CaLaMgAg in P4mm; DFT (r2SCAN); ρλ along the worst axis 40.2 ×10⁻¹⁶ Ω m²; spin polarization of the current -19 %
ScSi/In2AsP(001); DFT (r2SCAN); interfacial energy γ -0.94 J/m2
BaZnGa2In in I-4m2; PET-MAD-S 1.6 (machine-learned potential); modulus of rigidity (Hill average) 32.15 GPa; polycrystalline Young's modulus (Hill) 78.99 GPa; stiffness matrix element C11 87.30 GPa; stiffness matrix element C12 23.24 GPa; stiffness matrix element C13 33.32 GPa; stiffness matrix element C33 81.86 GPa
Li2Cd(CO3)2 in R-3; hybrid DFT (HSE06); calculated minimum vertical gap between the valence and conduction bands 6.10 eV; calculated fundamental gap including spin–orbit effects 5.21 eV